First-principles data

## MnPd2 (space group Pnma), 600 K
r²SCAN results
frequency ω at which the normalized cumulative κL of 100 nm grains reaches 50%: 75 1/cm
frequency ω at which the normalized cumulative κL of 100 nm grains reaches 90%: 148 1/cm

## Ni3Cr2O8 (space group C2221), 300 K
r2SCAN+U results
frequency ω at which the normalized cumulative κL of 100 nm grains reaches 50%: 87 1/cm
frequency ω at which the normalized cumulative κL of 100 nm grains reaches 90%: 169 1/cm

## CsRbCa2Bi2 (space group P4mm), at 300 K
r2SCAN+rVV10 results
frequency ω at which the normalized cumulative κL of 100 nm grains reaches 50%: 39 1/cm
frequency ω at which the normalized cumulative κL of 100 nm grains reaches 90%: 174 1/cm

## LaHf2F11 (space group Ibam), 300 K
r²SCAN results
frequency ω at which the normalized cumulative κL of 100 nm grains reaches 50%: 65 1/cm
frequency ω at which the normalized cumulative κL of 100 nm grains reaches 90%: 264 1/cm

## Bi4In2S9 (space group P-3c1), 300 K
r2SCAN+rVV10 results
frequency ω at which the normalized cumulative κL of 100 nm grains reaches 50%: 36 1/cm
frequency ω at which the normalized cumulative κL of 100 nm grains reaches 90%: 141 1/cm

## Ba2SrCaSe4 (space group P2/m), 600 K
r2SCAN+rVV10 results
frequency ω at which the normalized cumulative κL of 100 nm grains reaches 50%: 55 1/cm
frequency ω at which the normalized cumulative κL of 100 nm grains reaches 90%: 104 1/cm

## Ba3SbBO3 (space group P63/mmc), at 300 K
r2SCAN+rVV10 results
frequency ω at which the normalized cumulative κL of 100 nm grains reaches 50%: 54 1/cm
frequency ω at which the normalized cumulative κL of 100 nm grains reaches 90%: 201 1/cm

## Ag2MgP2S6 (space group C2/c), 300 K
r2SCAN+rVV10 results
frequency ω at which the normalized cumulative κL of 100 nm grains reaches 50%: 45 1/cm
frequency ω at which the normalized cumulative κL of 100 nm grains reaches 90%: 147 1/cm

## β-GaO(OH), 300 K
r²SCAN results
frequency ω at which the normalized cumulative κL of 100 nm grains reaches 50%: 129 1/cm
frequency ω at which the normalized cumulative κL of 100 nm grains reaches 90%: 323 1/cm

## BaFe2(P2O7)2 (space group C2/c), 600 K
r2SCAN+U results
frequency ω at which the normalized cumulative κL of 100 nm grains reaches 50%: 80 1/cm
frequency ω at which the normalized cumulative κL of 100 nm grains reaches 90%: 344 1/cm

## BaAl(BO3)F2 (space group P-62c), at 600 K
r²SCAN results
frequency ω at which the normalized cumulative κL of 100 nm grains reaches 50%: 78 1/cm
frequency ω at which the normalized cumulative κL of 100 nm grains reaches 90%: 464 1/cm

## SrMgSbF (space group P4/nmm), 300 K
r²SCAN results
frequency ω at which the normalized cumulative κL of 100 nm grains reaches 50%: 65 1/cm
frequency ω at which the normalized cumulative κL of 100 nm grains reaches 90%: 230 1/cm

## Gd2OSeF2 (space group P63/m), 600 K
r²SCAN results
frequency ω at which the normalized cumulative κL of 100 nm grains reaches 50%: 59 1/cm
frequency ω at which the normalized cumulative κL of 100 nm grains reaches 90%: 142 1/cm

## ZnInGaTe4 (space group I-4), 300 K
r2SCAN+rVV10 results
frequency ω at which the normalized cumulative κL of 100 nm grains reaches 50%: 36 1/cm
frequency ω at which the normalized cumulative κL of 100 nm grains reaches 90%: 66 1/cm

## MnV2Se4 (space group C2/m), 600 K
r²SCAN results
frequency ω at which the normalized cumulative κL of 100 nm grains reaches 50%: 72 1/cm
frequency ω at which the normalized cumulative κL of 100 nm grains reaches 90%: 135 1/cm

## CdGa2SnAs4 (space group I-42m), 600 K
r2SCAN+rVV10 results
frequency ω at which the normalized cumulative κL of 100 nm grains reaches 50%: 50 1/cm
frequency ω at which the normalized cumulative κL of 100 nm grains reaches 90%: 127 1/cm

## CaCuMnTe3 (space group P21/m), 300 K
r2SCAN+rVV10 results
frequency ω at which the normalized cumulative κL of 100 nm grains reaches 50%: 36 1/cm
frequency ω at which the normalized cumulative κL of 100 nm grains reaches 90%: 86 1/cm

## SrFe3(P2O7)2 (space group P21/c), 600 K
r2SCAN+U results
frequency ω at which the normalized cumulative κL of 100 nm grains reaches 50%: 65 1/cm
frequency ω at which the normalized cumulative κL of 100 nm grains reaches 90%: 216 1/cm

## La3InS6 (space group P21212), 300 K
r²SCAN results
frequency ω at which the normalized cumulative κL of 100 nm grains reaches 50%: 53 1/cm
frequency ω at which the normalized cumulative κL of 100 nm grains reaches 90%: 119 1/cm

## RbAu(SO4)2 (space group P-1), 300 K
r²SCAN results
frequency ω at which the normalized cumulative κL of 100 nm grains reaches 90%: 410 1/cm

## LiBa2Fe2N3 (space group C2/c), 600 K
r²SCAN results
frequency ω at which the normalized cumulative κL of 100 nm grains reaches 50%: 53 1/cm
frequency ω at which the normalized cumulative κL of 100 nm grains reaches 90%: 160 1/cm

## CsUO3Cl (space group P21/m), 300 K
r²SCAN results
frequency ω at which the normalized cumulative κL of 100 nm grains reaches 50%: 63 1/cm
frequency ω at which the normalized cumulative κL of 100 nm grains reaches 90%: 488 1/cm

## BaSr2Sb2 (space group P-3m1), 300 K
r2SCAN+rVV10 results
frequency ω at which the normalized cumulative κL of 100 nm grains reaches 50%: 43 1/cm
frequency ω at which the normalized cumulative κL of 100 nm grains reaches 90%: 84 1/cm

## CsTbZnSe3 (space group Cmcm), 300 K
r2SCAN+rVV10 results
frequency ω at which the normalized cumulative κL of 100 nm grains reaches 50%: 46 1/cm
frequency ω at which the normalized cumulative κL of 100 nm grains reaches 90%: 137 1/cm

## Ba2CaWO6 (space group C2/m), 300 K
r²SCAN results
frequency ω at which the normalized cumulative κL of 100 nm grains reaches 50%: 115 1/cm
frequency ω at which the normalized cumulative κL of 100 nm grains reaches 90%: 373 1/cm

## BeGeSb2 (space group I-42d), at 300 K
r2SCAN+rVV10 results
frequency ω at which the normalized cumulative κL of 100 nm grains reaches 50%: 66 1/cm
frequency ω at which the normalized cumulative κL of 100 nm grains reaches 90%: 113 1/cm

## Ba3Se2S (space group C2/c), 600 K
r2SCAN+rVV10 results
frequency ω at which the normalized cumulative κL of 100 nm grains reaches 50%: 50 1/cm
frequency ω at which the normalized cumulative κL of 100 nm grains reaches 90%: 90 1/cm

## CuTaO3F (space group P-1), 600 K
r²SCAN results
frequency ω at which the normalized cumulative κL of 100 nm grains reaches 50%: 72 1/cm
frequency ω at which the normalized cumulative κL of 100 nm grains reaches 90%: 332 1/cm

## MgTe (space group R-3m), at 600 K
r2SCAN+rVV10 results
frequency ω at which the normalized cumulative κL of 100 nm grains reaches 50%: 42 1/cm
frequency ω at which the normalized cumulative κL of 100 nm grains reaches 90%: 82 1/cm

## Lu2MnSe4 (space group Fd-3m), at 600 K
r2SCAN+rVV10 results
frequency ω at which the normalized cumulative κL of 100 nm grains reaches 50%: 38 1/cm
frequency ω at which the normalized cumulative κL of 100 nm grains reaches 90%: 95 1/cm

## half-Heusler TiCoSb, 600 K
r²SCAN results
frequency ω at which the normalized cumulative κL of 100 nm grains reaches 50%: 102 1/cm
frequency ω at which the normalized cumulative κL of 100 nm grains reaches 90%: 222 1/cm

## AlCl3 (space group C2/m), at 300 K
r2SCAN+rVV10 results
frequency ω at which the normalized cumulative κL of 100 nm grains reaches 50%: 78 1/cm
frequency ω at which the normalized cumulative κL of 100 nm grains reaches 90%: 196 1/cm